Simulation summary

compound & symmetry & system & functional & remark & result \\
\hline
hexagonal Na$_5$Pu$_3$O$_{12}$ & #189 & - & DFT-r2SCAN & - & energy above the hull (EAH) 26 meV atom⁻¹; cohesive energy 4.87 eV per atom; total DOS at the Fermi energy 0.22 per eV per atom; bare Sommerfeld coefficient 10.2 mJ/(mol K²); calculated density 6.33 g cm⁻³; ΔH$_f$ (incl. SOC) -2.488 eV per atom \\
monoclinic Ni$_2$Co(PO$_4$)$_2$ & #4 & - & a learned potential, quasi-harmonic to first order, at constant pressure, on a structure that the potential relaxed and DFT didn't & - & C$_p$ at 300 K (MLIP) 217 J/(mol K) \\
tetragonal Ba$_2$S$_3$ & #109 & - & a learned potential, harmonic, at constant volume, without any electrons' part, on a structure that the potential relaxed and DFT didn't & - & MLIP harmonic C$_V$(298 K) 117.0 J/(mol K) \\
monoclinic La$_5$Pt$_2$O$_{12}$ & #12 & - & DFT-r2SCAN & - & constant-volume heat capacity at 50 K 70 J/(mol K); constant-volume heat capacity at 100 K 175 J/(mol K); constant-volume heat capacity at 200 K 319 J/(mol K); constant-volume heat capacity at 298 K 388 J/(mol K); constant-volume heat capacity at 600 K 448 J/(mol K); constant-volume heat capacity at 1000 K 464 J/(mol K) \\
NaCe2Se4 & I-42d & - & DFT-r2SCAN & - & energy above the hull (EAH) 46 meV atom⁻¹; cohesive energy 4.64 eV per atom; total DOS at the Fermi energy 0.48 per eV per atom; bare Sommerfeld coefficient 7.98 mJ/(mol K²); calculated density 5.88 g cm⁻³ \\
tetragonal Mg$_2$Nb$_2$Sc & #139 & lattice fixed to that of Mg$_2$Hf$_2$Sc & PBEsol+DMFT & - & γ 11.645 mJ/(mol K²) \\
NiAuPb2 & P-3m1 & - & PBEsol+DMFT & - & γ 6.680 mJ/(mol K²) \\
TaNbMo2 & P4/mmm & - & PET-OMAD-S (machine-learned potential) & - & entropy S at T = 298.15 K 127.88 J/(mol K) \\
monoclinic Nb$_3$Te$_4$S$_2$ & #12 & - & r2SCAN+rVV10, quasi-harmonic to first order, at constant pressure, with the electrons' part, if any & - & C$_P$ (r²SCAN, T = 300 K) 215.1 J/(mol K) \\
orthorhombic Ca$_6$Pd$_5$Sn & #71 & - & DFT-r2SCAN & - & energy above the hull (EAH) 72 meV atom⁻¹; cohesive energy 3.66 eV per atom; total DOS at the Fermi energy 0.41 per eV per atom; bare Sommerfeld coefficient 11.5 mJ/(mol K²); calculated density 5.47 g cm⁻³; ΔH$_f$ (incl. SOC) -0.636 eV per atom \\
non-crystalline Zn$_{0.5}$Si$_{0.3}$W$_{0.2}$O$_{1.7}$ & - & - & r2SCAN+rVV10 & a learned potential made the glass & vibrational entropy S$_{vib}$ at 300 K 2.43 k_B per atom; zero-point energy 78.5 meV atom⁻¹ \\
Ca2Fe12As7 & Pm & - & DFT-r2SCAN & - & energy above the hull (EAH) 66 meV atom⁻¹; cohesive energy 4.07 eV per atom; total DOS at the Fermi energy 0.41 per eV per atom; bare Sommerfeld coefficient 20.2 mJ/(mol K²); calculated density 6.77 g cm⁻³ \\